PbAcCu2F8 [I-4]
functional: r²SCAN+U
(ρλ)_max (worst transport axis): 147 ×10⁻¹⁶ Ω m²
transport spin polarization P_t: -100 %

Pd3In2Sb2 [P2_1/c]
functional: r²SCAN
(ρλ)_max (worst transport axis): 37.6 ×10⁻¹⁶ Ω m²

YMg14Bi [Amm2]
functional: r²SCAN
(ρλ)_max (worst transport axis): 30.6 ×10⁻¹⁶ Ω m²

NaLa2PtO6 [P21/c]
functional: r²SCAN
(ρλ)_max (worst transport axis): 313 ×10⁻¹⁶ Ω m²
transport spin polarization P_t: -97 %

BaAlGe [P-6m2]
functional: r²SCAN
(ρλ)_max (worst transport axis): 42.2 ×10⁻¹⁶ Ω m²

Ta2CSb2 [R-3m]
functional: r²SCAN+rVV10
(ρλ)_max (worst transport axis): 216 ×10⁻¹⁶ Ω m²

Sc4NiPt2 [R-3m]
functional: r²SCAN
(ρλ)_max (worst transport axis): 20.4 ×10⁻¹⁶ Ω m²

Bi7Cu4S12 [C2/m]
functional: r²SCAN
(ρλ)_max (worst transport axis): 408 ×10⁻¹⁶ Ω m²

Sc3HfAs4 [Cmmm]
functional: r²SCAN
(ρλ)_max (worst transport axis): 22.7 ×10⁻¹⁶ Ω m²

SrMg9Ga3 [C2/m]
functional: r²SCAN
(ρλ)_max (worst transport axis): 20.2 ×10⁻¹⁶ Ω m²

Sc2As [Pnma]
functional: r²SCAN
(ρλ)_max (worst transport axis): 54.3 ×10⁻¹⁶ Ω m²
transport spin polarization P_t: 61 %

RhPdP [Pnma]
functional: r²SCAN
(ρλ)_max (worst transport axis): 42.7 ×10⁻¹⁶ Ω m²

Hf2Ni3AgAl2 [P3m1]
functional: r²SCAN
(ρλ)_max (worst transport axis): 152 ×10⁻¹⁶ Ω m²

SrZnIn3 [I4mm]
functional: r²SCAN
(ρλ)_max (worst transport axis): 50.3 ×10⁻¹⁶ Ω m²

Ba2Fe5Ge4 [P-1]
functional: r²SCAN
(ρλ)_max (worst transport axis): 145 ×10⁻¹⁶ Ω m²

CoPt5Bi [P4/mmm]
functional: r²SCAN
(ρλ)_max (worst transport axis): 25.1 ×10⁻¹⁶ Ω m²

Fe2NbIn [P4/mmm]
functional: r²SCAN
(ρλ)_max (worst transport axis): 26.9 ×10⁻¹⁶ Ω m²

CrRh3Pt2 [Cmmm]
functional: r²SCAN
(ρλ)_max (worst transport axis): 14.1 ×10⁻¹⁶ Ω m²

La2PtAs [Cmcm]
functional: r²SCAN+rVV10
(ρλ)_max (worst transport axis): 92.4 ×10⁻¹⁶ Ω m²

SrCaRuO4 [I4mm]
functional: r²SCAN
(ρλ)_max (worst transport axis): 293 ×10⁻¹⁶ Ω m²
transport spin polarization P_t: -100 %

Sc2Ir3In [P-3m1]
functional: r²SCAN
(ρλ)_max (worst transport axis): 91.8 ×10⁻¹⁶ Ω m²

RhAg2Zn5 [I4/mmm]
functional: r²SCAN
(ρλ)_max (worst transport axis): 18.2 ×10⁻¹⁶ Ω m²

Sr2Cu2Al3 [C2/m]
functional: r²SCAN
(ρλ)_max (worst transport axis): 26.0 ×10⁻¹⁶ Ω m²

MgPd2As [Pnma]
functional: r²SCAN
(ρλ)_max (worst transport axis): 46.3 ×10⁻¹⁶ Ω m²